Simulation summary

Compound & Space group & Case & Method & Remark & Result \\
\hline
monoclinic iron(II) bromide & C2/m, no. 12 & - & r2SCAN+U+rVV10 and HSE06 & - & static permittivity 6.9 \\
crystalline VN on amorphous HfSiO4 & - & - & r2SCAN with HSE06 band edges & a learned potential made the glass; doubtful & hole barrier 4.524 eV \\
tetragonal Mg₃₀TiVO₃₂ & P4/mmm, no. 123 & - & r2SCAN+U & - & electron density of states mass 0.34 m_e; effective density of conduction states at 300 K 4.9e+18 per cm³; distance to the next conduction band of its spin 0.26 eV; distance to the conduction bottom of the other spin 0.01 eV; hole mass 28 m_e; hole density of states mass 8.6 m_e \\
trigonal NiVTe & P3̄m1, no. 164 & - & r2SCAN+rVV10 & - & colour CIELAB (L*) 74; colour CIELAB (a*) -2; colour CIELAB (b*) -2; colour CIELAB (C*) 3 \\
trigonal Sr₆RhPt & P3̄1c, no. 163 & - & DFT-r2SCAN & - & reflectance (450 nm) 46 %; reflectance (550 nm) 50 %; reflectance (633 nm) 57 %; reflectance (650 nm) 57 % \\
tetragonal Cs₂HgSiSe₄ & I4̄2m, no. 121 & - & DFT-r2SCAN & - & energy of formation -0.91 eV/atom \\
tetragonal niobium phosphide (001) grown on cubic germanium (110), coincidence cell 2 & - & - & r2SCAN+rVV10 & - & shortest distance across 2.65 Å \\
orthorhombic Rh₅Al₂As & Pbam, no. 55 & - & DFT-r2SCAN & - & interband ε2 (0.5 eV) 59; interband ε2 (0.75 eV) 38; interband ε2 (1 eV) 31; interband ε2 (1.25 eV) 32; interband ε2 (1.5 eV) 29; interband ε2 (2 eV) 29 \\
hexagonal Li₂Hf₃N₄ & P6₃mc, no. 186 & - & DFT-r2SCAN & - & energy of formation -1.51 eV/atom \\
trigonal Na₂TlCl₃ & P3̄m1, no. 164 & - & DFT-HSE06 & - & computed band gap 4.22 eV \\
hexagonal CaAu₂ & P6/mmm, no. 191 & - & DFT-PBEsol & doubtful & mean Fermi velocity 8.801 10⁵ m/s \\
ScCuGe & P-62m & holes & HSE06 + SOC & - & highest power factor over relaxation time (300 K) 0.51 ×10¹⁰ W/(m K² s); highest power factor over relaxation time (600 K) 2.1 ×10¹⁰ W/(m K² s); highest power factor over relaxation time (900 K) 4.8 ×10¹⁰ W/(m K² s) \\